Crystal, Symmetry, Method, Bulk modulus [GPa]
LaSn2Sb, P4/mmm, MACE-MPA-0 (machine-learned potential), 56
Cd4HgSTe4, Cm, Stillinger-Weber (force field), 46
SrMg2VF8, Cmmm, r2SCAN+U, 89
Fe5Sn, P-3m1, PET-OMat-S (machine-learned potential), 122